First-principles data

r2SCAN meta-GGA run on Sc2Sr3Si3O12 in Ia-3d, no. 230 finished: unit-cell volume = 1974 Å³, number of formula units Z = 8
DFT (PBE) run on ZnMg5O6 in C2/m, no. 12 finished: unit-cell volume (24 atoms) = 233.1 Å³, volume per atom = 9.711 Å³
SevenNet-0 (machine-learned potential) run on HgCd2Se3 in I-4m2, no. 119 finished: unit-cell volume = 363.5 Å³, number of atoms in the cell = 12
HSE06 hybrid DFT run on ferric titanate (Fe2TiO5) in C2/c, no. 15 finished: unit-cell volume = 331.8 Å³, number of formula units Z = 4
DFT (PBEsol) run on MgLi2I4 in Cmmm, no. 65 finished: unit-cell volume (Z = 2) = 411.9 Å³
GAM run on InAu2Ca in I4/mmm, no. 139 finished: unit-cell volume = 184.2 Å³, number of formula units Z = 2
PET-OMat-S (machine-learned potential) run on FeTiO3 in R3c, no. 161 finished: unit-cell volume (hexagonal axes) = 326.2 Å³, number of atoms in the cell = 30
r2SCAN+U run on CoMoO3(SeO3)·H2O in P-1, no. 2 finished: unit-cell volume = 271.4 Å³, number of atoms in the cell = 24
rev-vdW-DF2 run on Sb6TeO12 in R-3, no. 148 finished: unit-cell volume (hexagonal axes, Z = 3) = 902.7 Å³
BLYP run on SnCu3 in Pmmn, no. 59 finished: unit-cell volume (8 atoms) = 125.7 Å³
PET-OMAD-S (machine-learned potential) run on ZrSnO4 in Cmmm finished: unit-cell volume = 149.7 Å³, number of formula units Z = 2, volume per atom = 12.48 Å³
DFT-LDA run on W in Im-3m finished: unit-cell volume = 30.82 Å³, number of atoms in the cell = 2